Computed values

| Compound | Space group | Method | Young's modulus calculated with HSE06 [GPa] | Modulus of elasticity in shear [GPa] | Modulus of volume elasticity [GPa] | Minimum shear modulus [GPa] | Minimum lattice thermal conductivity [W/(m K)] |
|---|---|---|---|---|---|---|---|
| Lu2CuO4 | I4/mmm | HSE06 | 168 | 63 | 167 | 19.8 | 1.100 |